DFT results

| crystal | space group | case | theory | remark | unpaired electrons (charge 0) | unpaired electrons (charge -1) |
|---|---|---|---|---|---|---|
| In7GaO12 | C2/c | Mg on In's site, site 4a at 0 0 0 | r2SCAN with HSE06 band edges | further charges may be stable | 1 | 0.00 |